Crystal & Symmetry & Method & Remark & Result \\
\hline
Pb$_{3}$Si$_{5}$ (lead silicide) & Cm, monoclinic & LAK & - & cell volume V 452.7 Å³; number of atoms in the cell 16 \\
BaHf$_{2}$N$_{3}$ (barium hafnium nitride) & Immm, orthorhombic & r2SCAN & - & cell volume V (12 atoms) 184.6 Å³ \\
magnesium silicon arsenide & P3m1, trigonal & r²SCAN+D3(BJ) & - & volume of the conventional unit cell (Z = 1) 94.64 Å³; volume per atom 23.66 Å³ \\
Ni$_{2}$Mn$_{3}$F$_{10}$ (nickel manganese fluoride) & C2/m, monoclinic & r²SCAN+U & - & volume of the unit cell 361.5 Å³; number of atoms in the cell 30 \\
TiNiSi (titanium nickel silicide) & F$\bar{4}$3m, cubic & LDA & - & unit cell volume 162.8 Å³; number of atoms in the cell 12 \\
InGaS$_{3}$ (indium gallium sulfide) & Cmc2$_{1}$, orthorhombic & HSE06+D3 & - & volume of the unit cell (Z = 4) 430.0 Å³ \\
NbSeS$_{4}$ & C2/c, monoclinic & rVV10 & - & volume of the conventional unit cell (24 atoms) 558.5 Å³ \\
melilite-type Ba$_{2}$MgGe$_{2}$O$_{7}$ & - & r²SCAN+rVV10 & - & volume of the conventional unit cell (Z = 2) 386.4 Å³ \\
germanium antimonide & Fm$\bar{3}$m, cubic & HSE06 & - & unit cell volume 189.7 Å³; number of atoms in the cell 8 \\
Hf-Zr-Co-Zn compound Hf$_{3}$ZrCo$_{4}$Zn$_{4}$ & Cm, monoclinic & r2SCAN & - & unit cell volume 356.6 Å³; number of formula units Z 2; volume per atom 14.86 Å³ \\
GeTe & R3m & vdW-DF-cx & - & unit-cell volume (hexagonal axes) 339.6 Å³; number of atoms in the cell 12 \\
C$_{34}$H$_{44}$ & P$\bar{1}$, triclinic & r²SCAN+rVV10 & doubtful: the cell isn't fully relaxed & cell volume 631.5 Å³; number of atoms in the cell 78; volume per atom 8.096 Å³ \\
Ag$_{2}$As$_{2}$S$_{3}$Te$_{3}$ & Cm, monoclinic & PBE & - & unit-cell volume (20 atoms) 546.3 Å³ \\
HgH$_{2}$F$_{5}$ & P1, triclinic & r²SCAN+rVV10 & - & cell volume 93.36 Å³; number of formula units Z 1 \\
Be-Co-Ir-Al compound Be$_{8}$CoIrAl$_{2}$ & P$\bar{4}$m2, tetragonal & r2SCAN & - & volume of the conventional unit cell 218.4 Å³; number of formula units Z 2; volume per atom 9.101 Å³ \\
BaPb$_{3}$Al$_{2}$Nb$_{2}$O$_{12}$ & I4mm, tetragonal & SevenNet-l3i5 (machine-learned potential) & - & unit-cell volume (40 atoms) 515.0 Å³ \\
Mo-Co-Ga compound MoCoGa & I4mm, tetragonal & PBEsol & - & conventional cell volume 77.06 Å³; number of formula units Z 2 \\
Rb$_{3}$Ti$_{3}$O(PO$_{4}$)$_{3}$(P$_{2}$O$_{7}$) & Pca2$_{1}$, orthorhombic & PBEsol & - & conventional cell volume (124 atoms) 1726 Å³ \\
AlGa$_{3}$P$_{2}$Sb$_{2}$ & C2, monoclinic & LDA & - & unit-cell volume 375.5 Å³; number of formula units Z 2 \\
Hf-W-Bi compound Hf$_{2}$W$_{7}$Bi & P4/mmm, tetragonal & r2SCAN & - & conventional cell volume (10 atoms) 183.4 Å³ \\
SrCa$_{3}$S$_{4}$ (strontium calcium sulfide) & C2/m, monoclinic & HSEsol & - & unit cell volume (16 atoms) 376.3 Å³ \\
PdAu$_{2}$Cl$_{4}$ (palladium gold chloride) & C2/m, monoclinic & r²SCAN+rVV10 & - & cell volume V 325.8 Å³; number of atoms in the cell 14; volume per atom 23.27 Å³ \\
indium monoantimonide & Cmcm, orthorhombic & PBEsol & - & unit cell volume 648.8 Å³; number of formula units Z 12; volume per atom 27.03 Å³ \\
SrFeSi$_{2}$O$_{6}$ & I4/m, tetragonal & r²SCAN+U & - & volume of the unit cell (Z = 4) 546.8 Å³; volume per atom 13.67 Å³ \\
Bi4SbO4I & C2/m & PBEsol & - & unit cell volume (20 atoms) 407.1 Å³ \\
YFe$_{2}$O$_{4}$ (yttrium iron oxide) & P2/m, monoclinic & r²SCAN+U & - & volume of the unit cell 176.8 Å³; number of atoms in the cell 14; volume per atom 12.63 Å³ \\
LaBeN$_{2}$ (lanthanum beryllium nitride) & I$\bar{4}$2d, tetragonal & r2SCAN & - & unit cell volume 193.1 Å³; number of formula units Z 4 \\
Li3Ni2ZnAs3 & Amm2 & r²SCAN+rVV10 & - & unit cell volume 257.2 Å³; number of atoms in the cell 18 \\
CsBaBi & P4/nmm & PBE0+SOC & - & unit cell volume 335.7 Å³; number of atoms in the cell 6 \\
zincblende indium monoarsenide & - & PBEsol & - & conventional cell volume 226.2 Å³; number of formula units Z 4 \\
SnGeSi2O8 & Pm & SevenNet-0 (machine-learned potential) & - & unit-cell volume 114.4 Å³; number of formula units Z 1; volume per atom 9.534 Å³ \\
AcSiI & P$\bar{3}$m1, trigonal & optB86b-vdW & - & unit cell volume 196.4 Å³; number of atoms in the cell 6 \\